Calculated properties

TASK gives monoclinic indium(II) sulfide (InS) (C2/m, monoclinic) a theoretical excess of the least direct gap over the band gap in TASK of 0.21 eV. TASK gives ZnIn2SnO6 (R3) a theoretical excess of the least direct gap over the band gap in TASK of 0.06 eV. TASK predicts that CdZn2Se3 (Cc) has a theoretical excess of the least direct gap over the band gap in TASK of 0.00 eV.